DFT results

formula	space group	case	functional	result
Ag1 Cr2 Li3 O8	No. 12	-	DFT-r2SCAN	density 3.70 g/cm³; energy above competing phases 27 meV/atom; cohesive energy 4.54 eV/atom
zinc-blende carborundum	-	under uniaxial strain of +3% in the [111] direction	DFT-r2SCAN	energy relative to the unstrained cell 15.56 meV/atom; uniaxial stress, positive in tension 15.78 GPa
Br3 Ga1 Pb1	No. 161	-	DFT-r2SCAN	density 4.69 g/cm³; cohesive energy 2.75 eV/atom
SrZnF4	I41/a	temperature: 300	DFT-r2SCAN	share of the heat-carrying phonons' scattering that is by four-phonon collisions at 300 K by the Boltzmann equation in r2SCAN 18 %; free path beyond which half of the heat is carried at 300 K by the Boltzmann equation in r2SCAN 6.4 nm